Computed values

## Gd3NCl6 [P-1]
r²SCAN+U, at the ground state's structure results
estimated energy separation from the Ce³⁺ 5d state to the conduction band minimum: 0.41 eV

## Gd2O2(CO3) [Pnma]
PBEsol, at the ground state's structure results
estimated energy separation from the Ce³⁺ 5d state to the conduction band minimum: 0.52 eV